{"compound": "Cs3PmV2O8", "space_group": "No. 164", "method": "r2SCAN meta-GGA", "E(VB) − E(VB−1) [eV]": 0.00}
{"compound": "SrAg2PbBr6", "space_group": "No. 148", "method": "r²SCAN+rVV10", "E(VB) − E(VB−1) [eV]": 0.12}
{"compound": "C7H6F2", "space_group": "No. 14", "method": "r²SCAN+rVV10", "E(VB) − E(VB−1) [eV]": 0.00}
{"compound": "Li6BeZrF12", "space_group": "No. 141", "method": "r2SCAN meta-GGA", "E(VB) − E(VB−1) [eV]": 0.00}
{"compound": "Ra2Ca(BO3)2", "space_group": "No. 12", "method": "r2SCAN meta-GGA", "E(VB) − E(VB−1) [eV]": 0.02}
{"compound": "silica", "space_group": "No. 15", "method": "r2SCAN meta-GGA", "E(VB) − E(VB−1) [eV]": 0.00}
{"compound": "Ca2Ta2O7", "space_group": "C2/m", "method": "r2SCAN meta-GGA", "E(VB) − E(VB−1) [eV]": 0.13}
{"compound": "Na5IBr4", "space_group": "I4/mmm", "method": "r²SCAN+rVV10", "E(VB) − E(VB−1) [eV]": 0.00}